| Crystal | Space group | Method | Result |
|---|---|---|---|
| S$_2$SeSn$_5$Te$_2$ | I4mm | PET-MAD-S 1.6 (machine-learned potential) | volume 29.3 Å³/atom |
| SrAuZn2Ge | I4mm | r2SCAN | elastic constant (C11) 132 GPa; elastic constant (C12) 23.8 GPa; elastic constant (C13) 56.0 GPa; elastic constant (C33) 119 GPa; elastic constant (C44) 35.3 GPa; elastic constant (C66) 25.7 GPa |